Simulation summary

K2Mn3Cl8 (C2/m) by r2SCAN+U+rVV10 -> conduction-band density-of-states effective mass 6.5 m0, conduction band effective density of states N_c at room temperature 4.1e+20 cm⁻³, energy separation to the next conduction band of the same spin 0.02 eV, effective mass (holes) 14 m0, hole density-of-states effective mass 8.5 m0, effective density of states in the valence band at room temperature 6.2e+20 cm⁻³
cubic MoO3 by r2SCAN+SOC -> depth of the split-off band below the valence-band maximum 0.020 eV, spin splitting of the valence band 0.00 meV, linear spin-splitting coefficient for holes 0.00 eV Å, conduction-band spin-orbit splitting Δ_SO 0.16 eV, conduction-electron spin splitting 0.00 meV
SrMn3(CO3)4 (R32, rhombohedral) by r2SCAN+U -> net spin moment 0.0 Bohr magnetons per atom
BaZrWO6 (P-31c) by DFT-r2SCAN -> average on-site harmonic force constant for barium 74 N/m, average on-site harmonic force constant for zirconium 366 N/m, average on-site harmonic force constant for tungsten 616 N/m, average on-site harmonic force constant for oxygen 220 N/m
weberite-type Sm3TaO7 (C222_1, orthorhombic) by DFT-r2SCAN -> hole effective mass along a 1.1 m0, hole eff. mass (b direction) 3.2 m0, hole mass parallel to the c-axis 4.2 m0
IrInO4 (P2/c, monoclinic), neutral antisite In on the Ir sublattice, 24-site supercell, all Δμ = 0 relative to the elemental phases by MS2 (remark: doubtful: it includes the strain energy of another functional's geometry) -> formation enthalpy -1.7 eV
Fe8Pt (310) surface (I4/mmm, tetragonal), top layer 3 Fe, then Fe2Pt by DFT-r2SCAN -> vacuum work function 4.1 eV
TbZnSn2 (P4/nmm, tetragonal) by r2SCAN, with independent particles -> film extinction coefficient at 193 nm 2.20, n_film(193 nm) 0.95, thickness for OD 3 at 193 nm 51 nm
rock-salt PaP by DFT-r2SCAN -> shear modulus of elasticity 67 GPa, Young modulus 173 GPa
Ba2PtP2 (C2/m, monoclinic) by r2SCAN+rVV10 -> ħω_p (intraband, unscreened) 2.30 eV, lowest of the three principal unscreened plasma energies 0.88 eV, lowest plasmon frequency 11.67 eV, solar absorptance of an opaque sample 61 %, visible transmittance T_vis at a film thickness of 10 nm 47 %, width of the hyperbolic frequency range 0.12 eV
Ga3N2As (P3m1), +1% biaxial strain in the (10-10) plane by DFT-PBEsol -> lowest optical-branch frequency at the BZ center (negative for an imaginary mode) 33.85 cm-1
Sc6CuAu5 (Cmmm, orthorhombic) by DFT-r2SCAN -> reflectance trough wavelength 500 nm, reflectivity at the dip wavelength 25 %
FeNi4 (Immm) by DFT-r2SCAN -> Fe 3d orbital occupancy per atom 6.6, occupied Fe 3d band center relative to the Fermi level -3.33 eV, Ni 3d orbital occupancy per atom 8.8, occupied Ni 3d band center relative to the Fermi level -2.39 eV
Pbca ZnSb (001) grown on Fm-3m KBr (100) by r2SCAN+rVV10 -> interfacial work of separation 0.18 J m⁻², shortest nearest-neighbor distance across the interface 2.61 angstrom, interface dipole 0.77 eV
YNi4P3 (P4/mmm) by DFT-r2SCAN -> perceptual lightness L* 73, a* -1, CIE 1976 b* coordinate 5, chroma in the CIE L*a*b* colour space 5
PtAgAu4 (Cmmm, orthorhombic) by DFT-r2SCAN -> electric field gradient V_zz at Ag 2.49 ×10²¹ V/m², η of the EFG at Ag 0.25
V6O13 (C2/m, monoclinic) by DFT-r2SCAN -> elongation ratio of the Wulff shape 1.19, particle flatness (Wulff model) 1.65, area fraction of the dominant facet family in the Wulff shape 49 %, ⟨γ⟩_Wulff 0.599 J m⁻², nanoparticle formation energy (size 5 nm) -2.528 eV atom⁻¹, Wulff crystal sphericity 0.82
Li3AuZnAlAs3 (110) surface (C222_1, orthorhombic) by DFT-r2SCAN -> surface energy σ 0.6 J m⁻²
Pm-3n Nb3Te (111) deposited on R-3m RbPrSe2 (0001) by r2SCAN+rVV10 with HSE06 band edges (remark: this method failed a lab check: a barrier's change between two metals on one substrate; 4f levels left out) -> n-type Schottky barrier 2.18 eV, p-type Schottky barrier 0.34 eV
Li2ZrF6 (P21/c) by DFT-r2SCAN -> bandgap pressure coefficient α_P 4.5 meV/GPa, computed ∂E_g/∂(ln V) -0.29 eV, computed rate of change of the minimum vertical gap with the natural logarithm of volume -0.64 eV, modulus of hydrostatic compression 65.0 GPa
SrCuGa3 (Cmcm, orthorhombic) by DFT-r2SCAN (remark: metallic, and in good metals electrons carry most of the heat) -> B/G 1.77, longitudinal elastic wave velocity (v_l) 4.35 km/s, S-wave velocity V_S 2.47 km/s, average sound velocity 2.75 km/s, Debye temperature 303 K, minimum lattice thermal conductivity κ_min 0.71 W/mK
LaIr2B2N (I4/mmm, tetragonal) by DFT (LDA) -> lowest optical-branch frequency at the BZ center (negative for an imaginary mode) 107.1 cm-1
SrY2Ag2Al7 (R-3m, rhombohedral) by DFT-r2SCAN -> optical reflectivity R at 450 nm 57 %, optical reflectivity R at 550 nm 60 %, optical reflectivity R at 633 nm 58 %, optical reflectivity R at 650 nm 58 %
ScRuSbO6 (P4_2nm, tetragonal), temperature: 300 K by DFT-r2SCAN -> lattice contribution to the thermal conductivity 23 W/mK, phonon thermal conductivity of the isotopically pure crystal 23 W/mK, polycrystalline lattice thermal conductivity (100 nm grain size) 12 W/mK, lattice contribution to the thermal diffusivity 8.6 mm²/s, isochoric heat capacity per unit volume 2.66 MJ/(m³ K), C_v-weighted anharmonic phonon linewidth as % of frequency 0.89
Ba8Co7O21 (Cc, monoclinic) by r2SCAN+U (remark: the magnetic order is undecided) -> max. atomic moment 2.80 μB, saturation magnetisation μ_0M_s 0.00 T, E(lowest non-FM order) − E(FM) -3 meV per magnetic atom
α-Al2O3 (R-3c, rhombohedral), complex of a Ge atom occupying an Al lattice site and a Zr atom occupying an Al lattice site by DFT-HSE06 (remark: some electrons of Ge_Al–Zr_Al(-3) may be the host's own) -> μ_spin(q = -3) 1 μB
Ra2Ta5O9 (P4/mmm, tetragonal) by DFT-r2SCAN -> E_form -2.8 eV atom⁻¹
RaMg2Se3 (Immm, orthorhombic) by r2SCAN+rVV10 -> E_form -1.7 eV atom⁻¹
ThSiO4 (I41/amd) by DFT-r2SCAN -> computed band gap E_g 5.6 eV
Sn3Si6C (010) surface (Imm2, orthorhombic), slab thickness = 5.9 Å by optB86b-vdW -> average DOS within approximately ±0.2 eV of the Fermi level 0.343 states/eV per atom
CaAgScS3 (P2_1/m, monoclinic) by DFT-r2SCAN -> first moment of the normalized silver partial phonon density of states 97 cm-1, first moment of the normalized calcium partial phonon density of states 148 cm-1, first moment of the normalized scandium partial phonon density of states 197 cm-1, first moment of the normalized sulfur partial phonon density of states 223 cm-1
Sr8NiZn2 (C2/m) by r2SCAN+rVV10 -> saturation magnetisation μ_0M_s 0.006 T, spin polarization ratio at the Fermi level -19 %